Q: What does PET-OMat-S (machine-learned potential) give for ScNbO4 [P-4m2]?
A: The volume of the conventional unit cell (Z = 1) is 65.86 Å³.

Q: What does optB88-vdW give for MoSeTe [P-3m1]?
A: The volume of the conventional unit cell (Z = 2) is 147.0 Å³ and the volume per atom is 24.51 Å³.

Task: estimate the vdW-DF3-opt2 result for ScBiSe3 [R3m, #160].
Answer: volume of the conventional unit cell (hexagonal axes, Z = 3) 392.2 Å³

Task: estimate the revTPSS result for ordered Sn0.5Ge0.5Pb4 [Imm2, #44].
Answer: volume of the conventional unit cell 780.8 Å³ and number of atoms in the cell 20